Formula & Symmetry & Case & Method & Remark & Result \\
\hline
TaGdNaKO$_{5}$ & P4/nmm, no. 129 & - & r2SCAN & - & magnetic moment per atom 0.78 Bohr magnetons per atom \\
HgRb$_{2}$F$_{6}$ & Fm$\bar{3}$m, no. 225 & - & r²SCAN+SOC & - & formation energy -1.95 eV/atom \\
MoErO$_{4}$F & P2$_{1}$/c, no. 14 & - & HSE06 & 4f levels left out & calculated direct band gap 5.37 eV \\
C$_{6}$H$_{4}$Ag$_{2}$N$_{8}$ & Pna2$_{1}$, no. 33 & - & r²SCAN+rVV10 & - & elastic constant C$_{11}$ 74.5 GPa; elastic constant C$_{12}$ 11.9 GPa; elastic constant C$_{13}$ 36.5 GPa; elastic constant C$_{22}$ 25.0 GPa; elastic constant C$_{23}$ 20.9 GPa; elastic constant C$_{33}$ 71.4 GPa \\
CrTl$_{2}$Cl$_{4}$ & I4/mmm, no. 139 & - & HSE06 & - & calculated E$_{g}$ 0.60 eV \\
GaIn$_{3}$Sb$_{4}$ & P$\bar{4}$3m, no. 215 & migration of the Sb vacancy, ion charge: -3, path: the easiest & r²SCAN+rVV10 on a learned potential's paths & - & migration barrier 1.82 eV \\
BiMg$_{2}$O$_{6}$P & Pnma, no. 62 & Mg vacancy (V$_{Mg}$), 4c position, (x, y, z) = (0.41, 0.25, 0.8) & r²SCAN with HSE06 band edges & further charges may be stable & zero-phonon energy for electron capture at a centre of charge -1 3.21 eV; d$_{FC}$ (electron capture, initial charge state -1) 1.12 eV; mean phonon energy of the q → q − 1 electron-capture transition with q = -1 52 meV; HR factor S, lower limit (e⁻ capture, charge state -1) 21.5; configuration-coordinate crossing-point barrier for electron capture by the -1 charge state 0.97 eV; emission maximum assuming radiative electron capture by a center of charge -1 2.08 eV \\
MgNi4O8 & R-3m & - & r²SCAN+U+rVV10 & - & formation energy -1.17 eV/atom \\
Ta$_{3}$NaO$_{8}$ & Ibam, no. 72 & O vacancy (V$_{O}$), Wyckoff site 16k, x = 0.19, y = 0.36, z = 0.3, growth conditions minimizing the defect formation energy & r²SCAN with HSE06 band edges & further charges may be stable & formation energy (charge +2, Fermi level at VBM) -6.35 eV \\
CaSrSi & Pnma, no. 62 & Ca vacancy (V$_{Ca}$) & r²SCAN with HSE06 band edges & further charges may be stable & (3+/2-) defect level above the top of the valence band 0.23 eV; (3+/2-) defect level below the bottom of the conduction band 0.62 eV \\
C54 titanium disilicide & Fddd, no. 70 & biaxially strained by -2.4% in the (001) plane & MS-PBEl & - & density of electronic states g(E) within roughly 0.2 eV on either side of the Fermi level 0.349 states/eV per atom; total energy per atom referenced to zero strain 17.87 meV per atom; average in-plane stress (tensile positive) -9.084 GPa \\
ZrSc$_{3}$O & Cm, no. 8 & - & r2SCAN & - & V/N 19.2 A^3/atom \\
AlPt$_{12}$Mg$_{3}$ & P4/mmm, no. 123 & - & r2SCAN & - & spectral extent of optical hyperbolicity 0.00 eV; average interband ε₂ between 800 and 2500 nm 36 \\
Zr2GaN & R-3m & - & r2SCAN & - & density of electronic states g(E) within roughly 0.2 eV on either side of the Fermi level 0.377 states/eV per atom; mean magnitude of the group velocity on the Fermi surface 4.812 10⁵ m/s \\
EuSeO3 & Pnma & - & r2SCAN & - & magnetization 1.10 T \\
Bi$_{2}$O$_{5}$S & P1, no. 1 & - & r2SCAN & - & electric field gradient (EFG) V$_{zz}$ at sulfur nuclei -19.1 ×10²¹ V/m²; S quadrupolar asymmetry parameter η$_{Q}$ 0.16; abs(C$_{Q}$) for S 32.0 MHz; highest ν$_{NQR}$(S) 16.1 MHz \\
Fm-3m Ag(100) on I-43d Bi4Si3O12(100), fit 4 & - & - & r²SCAN+rVV10 & this method failed a lab check: work of separation & interfacial work of separation 0.626 J m-2 \\
Co$_{4}$LuY$_{3}$ & Cm, no. 8 & - & PBEsol & - & density of electronic states g(E) within roughly 0.4 eV on either side of the Fermi level 1.137 states/eV per atom; Voigt–Reuss–Hill shear modulus 33.18 GPa; VRH Young's modulus 87.55 GPa; highest Γ-point phonon frequency of the simulation cell 266.4 1/cm; mixing energy relative to YCo and LuCo in the Cmcm structure 2.533 meV per atom; Poisson's ratio (Voigt–Reuss–Hill average) 0.319 \\
RhO(SO4) & C2/c & - & r2SCAN & - & electric field gradient (EFG) V$_{zz}$ at rhodium nuclei -17.0 ×10²¹ V/m²; Rh quadrupolar asymmetry parameter η$_{Q}$ 0.59; electric field gradient (EFG) V$_{zz}$ at sulfur nuclei -1.05 ×10²¹ V/m²; S quadrupolar asymmetry parameter η$_{Q}$ 0.54; abs(C$_{Q}$) for S 1.76 MHz; highest ν$_{NQR}$(S) 0.923 MHz \\
V$_{3}$Cd$_{2}$AgSr$_{2}$O$_{12}$ & I4$_{1}$/acd, no. 142 & - & r2SCAN & - & formation energy -2.42 eV/atom \\
Ta2Si & Pnma & (100) surface, 10.1 Å film & HSE12s & doubtful: it includes the strain energy of another functional's geometry & γ$_{surf}$ 3.56 J m-2 \\
GaIr$_{2}$Sc$_{3}$ & P4/mmm, no. 123 & - & r2SCAN & - & electric field gradient (EFG) V$_{zz}$ at gallium nuclei 1.80 ×10²¹ V/m²; Ga quadrupolar asymmetry parameter η$_{Q}$ 0.00; abs(C$_{Q}$) for Ga 7.44 MHz; highest ν$_{NQR}$(Ga) 3.72 MHz \\
Mo4N3 & C2/m & - & HISS & - & calculated E$_{g}$ 0.00 eV \\
(110) Ga$_{2}$MgSiAs$_{4}$ surface & I$\bar{4}$2m, no. 121 & terminated by As over 2 Ga, from the bulk band edges & HSE06 & - & surface electron affinity 4.06 eV \\